First-principles data

| Formula | Case | Functional | Highest power factor over relaxation time (300 K) [×10¹⁰ W/(m K² s)] | Highest power factor over relaxation time (600 K) [×10¹⁰ W/(m K² s)] | Highest power factor over relaxation time (900 K) [×10¹⁰ W/(m K² s)] |
|---|---|---|---|---|---|
| tetragonal CsPb$_{2}$Cl$_{5}$ | mobile holes (h⁺) | r2SCAN + SOC | 24 | 30 | 29 |